Calculated properties

Rb2ZrSe3 (Cmcm)
functional: r2SCAN+rVV10
heat of formation: -1.59 eV/atom

HgIn₂Te₃Se (P1)
functional: r2SCAN+rVV10
heat of formation: -0.42 eV/atom

MgHf₂C (P6₃/mmc)
functional: DFT (r2SCAN)
heat of formation: -0.56 eV/atom

Ag₃Ni₂O₆ (C2/m)
functional: DFT (r2SCAN)
heat of formation: -0.49 eV/atom